Calculated properties

Calculations on Hf3Pd2Zn (space group P4mm) with r²SCAN yield a resistivity times mean free path along worst axis of 31.9 ×10⁻¹⁶ Ω m² and a spin polarisation of current of -31 %.

Calculations on Cu1 Hf1 Rh2 (space group No. 123) with TPSS yield a density of states within about 0.2 eV of the Fermi level of 0.872 states/eV per atom and a mean Fermi velocity of 2.878 10⁵ m/s.

Calculations on Hg1 I6 K2 Zr1 (space group No. 146) with r2SCAN+rVV10 yield an energy above hull of 99 meV/atom, a cohesive energy of 2.87 eV/atom, a density of 4.33 g/cm³ and a formation energy with spin-orbit coupling of -1.118 eV/atom.

Calculations on Pt deposited on Ga2AsP(110) with r2SCAN with HSE06 band edges (remark: this method failed a lab check: a barrier's change between two contacts on one III–V crystal; this method failed a lab check: a barrier's change between two nitrides or other such compounds on Si or Ge) yield an electron barrier of 1.17 eV and a hole barrier of 0.64 eV.